Mn2Pd5Au (space group No. 55) / r²SCAN / net spin moment: 1.17 μB per atom
ordered Mg0.25Hg0.75S0.25Se0.75 (space group No. 156) / PBEsol / elastic stiffness constant C44: 11.64 GPa / ν (Hill average): 0.376 / polycrystalline P-wave velocity: 3.218 km s⁻¹ / S-wave velocity of the polycrystalline material: 1.434 km s⁻¹ / elastic Debye temperature θ_D: 159.8 K
NiZnGa (space group No. 47) / r²SCAN / reflectivity for light of wavelength 450 nm: 36 % / reflectivity for light of wavelength 550 nm: 39 % / reflectivity for light of wavelength 633 nm: 54 % / reflectivity for light of wavelength 650 nm: 56 %
Cs2AmO4 (space group No. 139) / r²SCAN / m_h* (ab plane): 3.3 mₑ
Ga2AlCrO6 (space group No. 146), at 600 K / r²SCAN+U / κ_lat (a axis): 6.7 W/(m·K) / κ_L,b: 6.7 W/(m·K) / LTC along the c-axis: 7.5 W/(m·K)
Mg3Ga2Al3 (space group P63/mmc) / r²SCAN / average partial charge on magnesium by Bader partitioning: 1.50 e / average partial charge on gallium by Bader partitioning: -1.87 e / average partial charge on aluminum by Bader partitioning: -0.25 e
Hf2CuIr (space group No. 225) / WC / average DOS within approximately ±0.2 eV of the Fermi level: 0.702 states/eV per atom
HfNbN2 (space group No. 57) / r²SCAN / imaginary part of the interband dielectric function at 0.5 eV: 19 / imaginary part of the interband dielectric function at 0.75 eV: 20 / imaginary part of the interband dielectric function at 1 eV: 15 / imaginary part of the interband dielectric function at 1.25 eV: 10 / imaginary part of the interband dielectric function at 1.5 eV: 8.6 / imaginary part of the interband dielectric function at 2 eV: 11
K4U3Se9 (space group No. 150) / r²SCAN+rVV10 / mean atomic volume: 31.7 Å3/atom
Mo2VSe6 (space group No. 8), 2D sheet, 1 layer / HSE06 / surface ionisation energy: 5.78 eV
CuGa3 (space group No. 71) / r²SCAN / average partial charge on copper by Bader partitioning: -0.40 e / average partial charge on gallium by Bader partitioning: 0.13 e
BaSrMgIn (space group No. 216) / PBEsol / average DOS within approximately ±0.2 eV of the Fermi level: 0.859 states/eV per atom / ⟨v_F⟩: 3.648 10⁵ m/s / isotropic shear modulus μ (Hill approximation): 14.79 GPa / VRH-averaged elastic modulus E: 36.86 GPa / elastic stiffness constant C11: 33.39 GPa / elastic stiffness constant C12: 19.58 GPa
CdTe (cadmium(II) telluride), defect pair of a tellurium vacancy and a gallium atom occupying a cadmium lattice site / HSE06 / metastable charge-state transition level (2+/3+) referenced to the VBM: 0.57 eV / metastable charge-state transition level (2+/3+) under the CBM: 0.95 eV / metastable charge-state transition level (+/2+) referenced to the VBM: 0.34 eV / metastable charge-state transition level (+/2+) under the CBM: 1.17 eV / metastable charge-state transition level (-/0) referenced to the VBM: 1.01 eV / metastable charge-state transition level (-/0) under the CBM: 0.51 eV
SiSe2 (silicon(IV) selenide) (space group No. 14), silicon antisite on the selenium site, site 4e at 0.16 0.03 0.2 / DD-RSH-CAM / charge-state transition level (2-/-) referenced to the VBM: 3.11 eV / charge-state transition level (2-/-) under the CBM: 0.65 eV
BaAl (space group No. 2) / HSE06 / mean atomic volume: 36.0 Å3/atom
MnRhAl2 (space group P4/mmm) / r²SCAN / elastic stiffness C11: 266 GPa / elastic stiffness C12: 46.9 GPa / elastic stiffness C13: 97.5 GPa / elastic stiffness C33: 168 GPa / elastic stiffness C44: 129 GPa / elastic stiffness C66: 104 GPa
Ti2Ni7 (space group No. 69) / r²SCAN / average DOS within approximately ±0.2 eV of the Fermi level: 0.938 states/eV per atom
Rh2Co3 (space group No. 139), (101)-oriented surface, 10.3 Å film / PBEsol / average distance from each atom to its closest neighbor: 2.426 Å / slab thickness d between the centres of the outermost atoms: 9.319 Å / smallest interatomic separation: 2.312 Å
Ga3AlSb4 (space group Amm2) / LDA / mean atomic volume: 28.0 Å3/atom
VO2 (vanadium(IV) oxide) (space group No. 130), at 600 K / r²SCAN+U / 3rd-order/2nd-order force ratio in percent for thermal displacements with classical statistics: 23 / percent 4-phonon contribution to τ⁻¹ of heat-carrying phonons: 11
Ho3TaO7 (space group No. 20), at 300 K / r²SCAN / κ_lat (a axis): 2.1 W/(m·K) / κ_L,b: 2.3 W/(m·K) / LTC along the c-axis: 3.3 W/(m·K)
CaFeSi2O6 (space group No. 15) / HSE06 / calculated smallest direct band-gap energy E_g,dir: 3.63 eV / mass per unit volume: 3.62 g/cm3 / decomposition energy (negative if stable): 7 meV atom⁻¹; vs experiment: density 3.55 g/cm³ (hedenbergite (monoclinic pyroxene))
K2ZrTaO6 (space group No. 225), hafnium atom occupying a zirconium lattice site, 1 in 4 / OFR2 (remark: doubtful: it includes the strain energy of another functional's geometry) / substitution energy: -0.43 eV
Cr2GaC (chromium gallium carbide) (space group No. 194), at 600 K / r²SCAN / phonon frequency below which 50% of the heat is carried: 113 1/cm / phonon frequency below which 90% of the heat is carried: 223 1/cm